Computed values

Compound  Symmetry  Case  Theory  Remark  Result
Zn2BiRbBr8  R-3  -  r2SCAN shifted to the HSE06 gap + spin-orbit coupling  -  refractive index extrapolated to infinite wavelength 2.07; ε_inf 4.28; 589 nm refractive index 2.21; long-wavelength refractive-index anisotropy 0.013; Δn(589 nm) 0.023; photon energy at which the direct absorption coefficient reaches 1 μm⁻¹ 2.71 eV
InBa2SbO  P2_1/m  300 K  r2SCAN+rVV10  -  lattice heat conductivity 2.2 W m⁻¹ K⁻¹; isotope-pure lattice thermal conductivity (LTC) 2.2 W m⁻¹ K⁻¹; κ_L at 100 nm grain size 1.5 W m⁻¹ K⁻¹; thermal diffusivity of the lattice 1.7 mm²/s; volumetric heat capacity at constant volume 1.23 MJ/(m³ K); heat-capacity-weighted phonon–phonon linewidth in per cent of frequency 1.6
Ga6Ni4Y  P-6m2  -  r2SCAN+DMFT at 600 K with a fixed double counting, paramagnetic  -  E_g (DMFT, paramagnetic) 0.0 eV; DMFT mass renormalization 1.10
CdAg2K3Cl9  P-3m1  -  r2SCAN+rVV10  -  L* (CIELAB colour) 23; a* coordinate in CIELAB color space 33; CIE b* 17; colour coordinate C* (CIELAB) 37
Ag5KF8  P1  -  r²SCAN  -  electron effective mass at 18° from [1−11] 4.3 mₑ; electron effective mass at 23° from [1−10] 29 mₑ
N  Immm  under 3 GPa  LDA  -  m_h* (harmonic average over directions) 2.982 mₑ
ThK2F6  P-62m  hole carriers  r2SCAN + spin-orbit coupling  The holes are so heavy that they may hop rather than move in bands, which the calculation assumes  absolute Seebeck coefficient S(T = 900 K) at doping level N = 1e+18 cm⁻³ 897 uV/K; absolute Seebeck coefficient S(T = 900 K) at doping level N = 1e+19 cm⁻³ 699 uV/K; absolute Seebeck coefficient S(T = 900 K) at doping level N = 1e+20 cm⁻³ 501 uV/K; absolute Seebeck coefficient S(T = 900 K) at doping level N = 1e+21 cm⁻³ 304 uV/K
C5H7N3O2S  P21/c  -  r2SCAN+rVV10  -  E_above_hull 177 meV per atom; cohesion energy 4.64 eV atom⁻¹; density 1.63 g/cm^3
2H-WTe2  P6_3/mmc  conduction electrons  HSE06 + spin-orbit coupling  -  absolute Seebeck coefficient S(T = 600 K) at doping level N = 1e+18 cm⁻³ -672 uV/K; absolute Seebeck coefficient S(T = 600 K) at doping level N = 1e+19 cm⁻³ -474 uV/K; absolute Seebeck coefficient S(T = 600 K) at doping level N = 1e+20 cm⁻³ -281 uV/K; absolute Seebeck coefficient S(T = 600 K) at doping level N = 1e+21 cm⁻³ -109 uV/K
C26H36NiO4P2  P-1  -  r2SCAN+rVV10  -  cell volume per atom 9.2 Å³ per atom
YAg2CsCl6  R-3  -  evGW@r2SCAN  -  theoretical smallest direct gap 6.531 eV
SrCs2Ge2Se2S2  C2/m  -  PET-MAD-S 1.6+D3(BJ) (machine-learned potential)  -  formation energy -1.23 eV atom⁻¹